When Ge2O6Pb [#162] is calculated with DFT-HSE06, the calculated least direct gap is 1.74 eV and the calculated band gap with spin-orbit coupling is 1.68 eV. We ran r2SCANh on SrTi6O13 [P-1] and found that its calculated least direct gap is 4.10 eV, its calculated band gap with spin-orbit coupling is 4.09 eV, its density is 4.33 g/cm³ and its energy above competing phases is 17 meV/atom. When antifluorite potassium oxide [#225] is calculated with r2SCAN0, the calculated least direct gap is 4.66 eV. We ran DFT-r2SCAN on CsO4PPb [#62] and found that its calculated least direct gap is 4.60 eV and its calculated band gap with spin-orbit coupling is 3.94 eV. As measured, Bi4Ge3O12 (I-43d) has a band gap of 4.1 eV (eulytite, 298 K, approximate). We ran BEEF-vdW on eulytine-type bismuth germanate and found that its calculated least direct gap is 3.62 eV. We ran DFT-HSE06 on FRb3Te [#221] and found that its calculated least direct gap is 3.15 eV, its calculated band gap with spin-orbit coupling is 2.91 eV and its calculated least direct gap with spin-orbit coupling is 2.91 eV. We ran DFT-HSE06 on K2O4PdZn2 [#84] and found that its calculated least direct gap is 1.38 eV. When Na3NpO4 [#69] is calculated with DFT-r2SCAN, the calculated least direct gap is 1.14 eV and the calculated band gap with spin-orbit coupling is 1.01 eV. When La2OTe2 [#72] is calculated with DFT-HSE06, the calculated least direct gap is 1.25 eV, the calculated band gap with spin-orbit coupling is 0.58 eV and the calculated least direct gap with spin-orbit coupling is 1.10 eV. We ran DFT-HSE06 on MgNa4O6W [#43] and found that its calculated least direct gap is 5.06 eV and its calculated band gap with spin-orbit coupling is 4.89 eV. We ran GW (G0W0 from r2SCAN) on SrZrO3 (strontium zirconate) [#62] and found that its calculated least direct gap is 5.93 eV, its quasiparticle weight at valence top is 0.76, its quasiparticle weight at conduction bottom is 0.82, its calculated band gap with spin-orbit coupling is 5.89 eV and its calculated least direct gap with spin-orbit coupling is 5.93 eV. We ran r2SCAN+rVV10 on Br4In2KNa [#10] and found that its calculated least direct gap is 2.68 eV. When Cl6Cs2GeMn [#225] is calculated with DFT-HSE06, the calculated least direct gap is 3.56 eV. We ran DFT-HSE06 on KNa4SbO5 [C2/m] and found that its calculated least direct gap is 3.26 eV, its calculated band gap with spin-orbit coupling is 2.95 eV and its calculated least direct gap with spin-orbit coupling is 3.26 eV. When CrLi3O8V4 [#12] is calculated with DFT-HSE06, the calculated least direct gap is 0.96 eV. We ran DFT-HSE06 on N2OZr2 [#1] and found that its calculated least direct gap is 2.87 eV and its calculated band gap with spin-orbit coupling is 2.80 eV.